compound, space group, method, remark, result
YAcW2N6, "C2/c, monoclinic", DFT (r2SCAN), -, unit cell volume (40 atoms) 634.8 Å³
VMnB8, "P2/m, monoclinic", MACE-MPA-0 (machine-learned potential), -, unit cell volume (10 atoms) 75.87 Å³
SnCdO2, "P4mm, tetragonal", optB88-vdW, doubtful: it relaxed to a cell whose proportions differ from the given one's by over 8%, unit cell volume (4 atoms) 69.00 Å³
Ca3Co3Cu5Sn4, "Cc, monoclinic", DFT-PBE, -, unit cell volume 1092 Å³; number of atoms in the cell 60